Hf2 Pt2 Se7 Te1 [P3m1], at 4 GPa / rVV10 / softest optical mode frequency at q = 0 (negative if unstable) 25.75 cm⁻¹
pyrite-type magnesium peroxide, H at an interstitial site (H_i) / r²SCAN with HSE06 band edges (remark: further charges may be stable) / unpaired-electron count n_unp at a net charge of 0 1 / unpaired-electron count n_unp at a net charge of -1 0.00
CaCu2Sb2 [P4/nmm] / r²SCAN / density of states at the Fermi level with spin-orbit coupling 0.25 per eV per atom
Al4 Mg1 Sr2 Zn3 [P-4m2] / r²SCAN / bulk elastic modulus 54 GPa
Ag2 Ba1 Mg1 O8 V2 [P-3] / r²SCAN / elastic constant C11 159 GPa / elastic constant C12 84.7 GPa / elastic constant C13 59.5 GPa / elastic constant C33 122 GPa / elastic constant C44 34.9 GPa / elastic constant C14 -6.0 GPa
wurtzite AlN [P63mc], Ca on Al's site next to interstitial H / r²SCAN / binding energy E_b (> 0 is attractive) for Ca_Al^× + H_i^• ⇌ (Ca_Al-H_i)^• 1.08 eV / binding energy E_b (> 0 is attractive) for Ca_Al′ + H_i^• ⇌ (Ca_Al-H_i)^× 1.63 eV / binding energy E_b (> 0 is attractive) for Ca_Al′ + H_i′ ⇌ (Ca_Al-H_i)′′ -0.25 eV
C6 La3 Mn2 [P63/m] / r²SCAN / Bader volume averaged over La sites 21.1 Å3 / Bader volume averaged over Mn sites 13.4 Å3 / Bader volume averaged over C sites 12.6 Å3
Ag2 Ge1 Hg1 S1 Se3 [Cm], CB electrons / HSE06 + spin-orbit coupling / maximum S²σ/τ at room temperature 1.4 ×10¹⁰ W/(m K² s) / maximum S²σ/τ at 600 K 3.8 ×10¹⁰ W/(m K² s) / maximum S²σ/τ at 900 K 8.4 ×10¹⁰ W/(m K² s)